Simulation summary

crystal & symmetry & method & result \\
\hline
Cs3PbF5 & P63mc & DFT (r2SCAN) & cell volume V (Z = 2) 506.2 Å³ \\
MnNi4 & I4/m & MEAM (force field) & cell volume (10 atoms) 112.3 Å³ \\
SnSO4 & P21/m & r2SCAN+rVV10 & unit-cell volume (Z = 2) 174.2 Å³ \\
half-Heusler MgCuSn & - & DFT (LDA) & volume of the unit cell 223.9 Å³; number of atoms in the cell 12 \\
Cd8Te7S & F-43m & r2SCAN+rVV10 & unit cell volume 2131 Å³; number of formula units Z 4 \\
SrPt2 & Fd-3m & r2SCAN+rVV10 & unit-cell volume (24 atoms) 471.6 Å³; volume per atom 19.65 Å³ \\
Zr3ScAu4 & I4mm & r2SCAN+SOC & conventional cell volume (16 atoms) 316.3 Å³ \\
ordered Sn0.5Si0.5O2 & P2 & rigid-ion Morse (force field) & cell volume (18 atoms) 301.0 Å³ \\
Ge7Si & P-43m & DFT (r2SCAN) & unit cell volume 179.6 Å³; number of formula units Z 1 \\
MoSeS & P-3m1 & PET-MAD-S 1.6+D3(BJ) (machine-learned potential) & cell volume V (Z = 2) 115.5 Å³ \\
Er5Mo2O12 & C2 & r2SCAN+U & cell volume 486.8 Å³; number of atoms in the cell 38 \\
NdAlO3 perovskite & R-3c & DFT (r2SCAN) & conventional cell volume (hexagonal axes, 30 atoms) 318.3 Å³ \\
PbHg2SSe2 & Cmc21 & DFT (r2SCAN) & cell volume V 748.9 Å³; number of atoms in the cell 24 \\
CaV2O5 & Cmcm & DFT (r2SCAN) & cell volume 459.8 Å³; number of atoms in the cell 32; volume per atom 14.37 Å³ \\
Pb & Im-3m & PET-MAD-S 1.6 (machine-learned potential) & conventional cell volume 62.53 Å³; number of atoms in the cell 2 \\
SrCaF4 & R-3m & DFT (LDA) & unit-cell volume (hexagonal axes) 251.2 Å³; number of formula units Z 3 \\